First-principles data

formula  space group  theory  Δn(ω→0) in the IPA  polarization-dependent absorption edge shift [eV]  static refractive index in the independent-particle approximation  IPA optical dielectric constant  theoretical maximum solar cell efficiency for a film 50 nm thick [%]  computed absorption onset relative to the band gap [eV]
digallium pentatelluride  I4/m, tetragonal  an independent-particle absorption spectrum (r2SCAN+rVV10, shifted to HSE06's gap)  0.740  0.40  3.63  13.20  16.3  0.10